[r2SCAN] CaGe2IrPt (I-4m2): magnitude of the Ge quadrupole coupling constant = 15.9 MHz, highest zero-field quadrupole resonance frequency of the Ge nuclei = 2.62 MHz
[r2SCAN] GeO12P3Ta (R3c): magnitude of the Ta quadrupole coupling constant = 822 MHz, highest zero-field quadrupole resonance frequency of the Ta nuclei = 176 MHz, electric field gradient (EFG) V_zz at phosphorus nuclei = -1.83 ×10²¹ V/m², electric field gradient asymmetry η at the phosphorus nucleus = 0.23
[r2SCAN] Ca3Cu2P4V2 (P-3m1): magnitude of the Cu quadrupole coupling constant = 60.9 MHz, highest zero-field quadrupole resonance frequency of the Cu nuclei = 30.4 MHz
[r2SCAN+rVV10] Ba2Bi4PdPt3 (P-4m2): magnitude of the Pd quadrupole coupling constant = 13.7 MHz, highest zero-field quadrupole resonance frequency of the Pd nuclei = 4.11 MHz